First-principles data

La4CoAg3 (space group P4/mmm)
functional: r²SCAN
calculated E_gap: 0.00 eV

LaNi2Ga3 (space group Cmcm)
functional: r²SCAN
interband imaginary permittivity ε″ at 3 eV: 11
interband imaginary permittivity ε″ at 5 eV: 9.7

HgZnTe2 (space group Cm, no. 8)
functional: r²SCAN+rVV10
calculated smallest direct gap: 0.51 eV
calculated band gap including spin-orbit coupling: 0.29 eV

Na2Sc2PaS6 (space group C2/m, no. 12)
functional: HSE06
calculated E_gap: 1.59 eV

ZrCr2 (space group Cmcm, no. 63)
functional: r²SCAN
colour parameter L*: 80
a* (CIELAB colour): -3
b* (CIELAB color): 4
chroma C*: 5

DyPdZn (space group P-62m)
functional: r²SCAN
interband imaginary permittivity ε″ at 0.5 eV: 109
interband imaginary permittivity ε″ at 0.75 eV: 68
interband imaginary permittivity ε″ at 1 eV: 35
interband imaginary permittivity ε″ at 1.25 eV: 26
interband imaginary permittivity ε″ at 1.5 eV: 18
interband imaginary permittivity ε″ at 2 eV: 12

nickel monophosphide (NiP) (space group Pbca, no. 61)
functional: r²SCAN+rVV10
net magnetization: 0.00 μB per atom

Sr2CuAl (space group R3m, no. 160)
functional: r²SCAN+rVV10
interband imaginary permittivity ε″ at 0.5 eV: 54
interband imaginary permittivity ε″ at 0.75 eV: 51
interband imaginary permittivity ε″ at 1 eV: 28
interband imaginary permittivity ε″ at 1.25 eV: 20
interband imaginary permittivity ε″ at 1.5 eV: 12
interband imaginary permittivity ε″ at 2 eV: 5.2

vacancy-ordered double perovskite rubidium hexabromopalladate(111) slab, outermost layer RbBr3, subsurface Pd, from the bulk band edges
functional: HSE06
conduction band minimum below the vacuum level: 5.50 eV

LaRhSb (space group P63/mmc)
functional: r²SCAN+rVV10
interband imaginary permittivity ε″ at 0.5 eV: 40
interband imaginary permittivity ε″ at 0.75 eV: 34
interband imaginary permittivity ε″ at 1 eV: 22
interband imaginary permittivity ε″ at 1.25 eV: 15
interband imaginary permittivity ε″ at 1.5 eV: 14
interband imaginary permittivity ε″ at 2 eV: 11

Sr2InOsO6 (space group P21/c, no. 14)
functional: r²SCAN
strontium electric field gradient (Vzz): -4.46 ×10²¹ V/m²
EFG asymmetry parameter η at the Sr site: 0.62
magnitude of the Sr quadrupole coupling constant: 32.9 MHz
maximum strontium nuclear quadrupole resonance (NQR) frequency: 5.32 MHz
indium electric field gradient (Vzz): 0.83 ×10²¹ V/m²
EFG asymmetry parameter η at the In site: 0.57

copper(II) hexafluoroantimonate (CuSb2F12) (space group P-1, no. 2)
functional: r²SCAN+U+rVV10
ΔE_hull: 0.0 meV atom⁻¹
mass per unit volume: 4.67 g/cm^3
heat of formation with spin-orbit effects included: -2.350 eV atom⁻¹

WMoSi4 (space group P4/mmm)
functional: HISS
calculated E_gap: 0.00 eV

Rb2BiNpSe4 (space group P2/m)
functional: r²SCAN+rVV10 shifted to the HSE06 gap
index of refraction at 589 nm for light polarized perpendicular to the ab-plane: 2.51
refractive index along the a axis at 589 nm: 2.80
RI at 589 nm (along b): 2.91

TlSr2YCu2O7 (space group P4/mmm)
functional: r²SCAN
bulk modulus K: 131 GPa

Ra6EuCl2F12 (space group P-6)
functional: r²SCAN
E_VBM − E_VBM(opposite spin): 5.38 eV
spin splitting between the conduction band edges: 0.07 eV

SrY2H8 (space group P4/mmm)
functional: SevenNet-l3i5 (machine-learned potential)
bulk modulus K: 41 GPa

Ag3Au2Sn (space group C2, no. 5)
functional: GGA-PBEsol
atomic volume: 17.6 Å³/atom

Pd7Ag2 (space group P-31m, no. 162)
functional: r²SCAN
remark: the magnetic order is undecided
max. atomic moment: 0.28 Bohr magnetons
saturation magnetisation μ_0M_s: 0.15 T
absolute value of the spin polarization at EF: 39 %
energy of the lowest non-ferromagnetic order relative to the ferromagnetic state: 3 meV per magnetic atom

Ca4GeN4 (space group P21/c, no. 14), H interstitial defect
functional: r²SCAN with HSE06 band edges
zero-phonon line (ZPL) for electron capture at q = 0: 1.28 eV
relaxation energy for electron capture in charge state 0: 1.83 eV

amorphous Si50B40P10 oxide
functional: r²SCAN+rVV10
remark: a learned potential made the glass
longitudinal sound speed cL: 5.27 km s⁻¹
shear sound velocity: 3.12 km s⁻¹

Ca2PdGa (space group P21/m)
functional: r²SCAN
net magnetization: 0.08 μB per atom

Cr3GaC(110) slab (space group Pm-3m, no. 221), outermost layer half a layer of Cr, subsurface CrGaC
functional: r²SCAN
site-projected magnetic moment of the outermost Cr atoms: 3.11 Bohr magnetons

ZnCdC2N4 (space group P-3m1, no. 164), 3:3 superlattice
functional: GGA-PBEsol
effective mass of electrons: 0.69 m_0

PbGeO3/CaSn0.5Ti0.5O3 interface (substrate: NaSbO3(001))
functional: a dielectric-dependent hybrid + spin-orbit coupling
remark: this method failed a lab check: barrier for electrons
conduction band offset Ec(second layer) − Ec(first layer): 3.397 eV

Au2PdAl (space group Cmcm, no. 63)
functional: r²SCAN
average partial charge on gold by Bader partitioning: -0.76 e
average partial charge on palladium by Bader partitioning: -0.49 e
average partial charge on aluminum by Bader partitioning: 2.01 e

Ca2SnS3 (space group Immm)
functional: r²SCAN
G-modulus: 35.9 GPa
Young's modulus E: 89.8 GPa
Poisson's ratio (μ): 0.25
mass per unit volume: 3.43 g/cm^3
incompressibility K: 60.0 GPa
A^U: 0.75

Ti2Ta (space group Cmcm), on the lattice of Ti2V
functional: HSEsol+SOC
remark: doubtful: the k-mesh, or the interpolation on it, may be too coarse
density of electronic states g(E) within roughly 0.2 eV on either side of the Fermi level: 0.656 states/eV per atom

TeSeO (space group P21/m, no. 11), electron transport
functional: HSE06 + spin-orbit coupling
highest power factor normalised by the relaxation time at 300 K: 11 ×10¹⁰ W/(m K² s)
highest power factor normalised by the relaxation time at 600 K: 40 ×10¹⁰ W/(m K² s)
highest power factor normalised by the relaxation time at 900 K: 78 ×10¹⁰ W/(m K² s)

K2BaCdBiSb (space group Pmc21, no. 26)
functional: r²SCAN+rVV10
mean atoms-in-molecules (AIM) basin volume for K: 24.6 Å3
mean atoms-in-molecules (AIM) basin volume for Ba: 30.0 Å3
mean atoms-in-molecules (AIM) basin volume for Cd: 28.5 Å3
mean atoms-in-molecules (AIM) basin volume for Bi: 57.6 Å3
mean atoms-in-molecules (AIM) basin volume for Sb: 50.8 Å3

Ba2Cu2O3 (space group C2/m)
functional: r²SCAN
G-modulus: 17.9 GPa
Young's modulus E: 48.3 GPa
Poisson's ratio (μ): 0.35
mass per unit volume: 5.05 g/cm^3
incompressibility K: 48.5 GPa
A^U: 2.0

La3MnFeSb3O14 (space group R-3m, no. 166)
functional: GGA-PBEsol
atomic volume: 13.2 Å³/atom